With dielectric-dependent PBE0, we obtain for a-Al2O3 on a GaAs substrate (remark: a learned potential made the glass; this method failed its lab check) a calculated insulator gap of 7.250 eV.
With dielectric-dependent PBE0, we obtain for a-TiO1.22N0.52 on a GaN substrate (remark: a learned potential made the glass) a calculated insulator gap of 3.086 eV.
With dielectric-dependent PBE0, we obtain for a-LaScO3 on a 4H-SiC substrate (remark: a learned potential made the glass) a calculated insulator gap of 5.46 eV.
Calculations on a-AlNbO4 on a single-layer WSe2 substrate with dielectric-dependent PBE0 (remark: a learned potential made the glass; this method failed its lab check) yield a calculated insulator gap of 5.867 eV.